DFT results

## CsKInBi (R3m), at a pressure of 0.5 GPa
LAK results
volume: 45.1 Å³ per atom

## GeBiO2I (I4mm)
AM05 results
volume: 20.3 Å³ per atom